Computed values

NiTeO4 (space group #18) by r²SCAN+U → net moment per formula unit 0.00 μB
barium hafnium niobium telluride (Ba2HfNbTe6) (space group #11) by r²SCAN+rVV10 (remark: the magnetic order is undecided) → net moment per formula unit 1.02 μB
Mn7GeN2 (space group #123) by r2SCAN → net moment per formula unit 2.61 μB
EuCdZnP2 (space group P3m1) by LDA (remark: another spin order may be lower) → net moment per formula unit 7.0 μB